First-principles data

## rhombohedral GdCo8Zn3 (No. 160)
PBE+U results
remark: another spin order may be lower
net magnetic moment: 4.37 μB per formula unit